Calculated properties

formula & symmetry & functional & electronic density of states near the Fermi level (within about 0.4 eV) [states/eV per atom] & ΔE$_{mix}$ vs. I4/m La$_{5}$TlSe$_{4}$ and I4/m La$_{5}$TlS$_{4}$ [meV atom⁻¹] \\
\hline
La5TlSe3S & Cm & PBEsol & 0.508 & 4.205 \\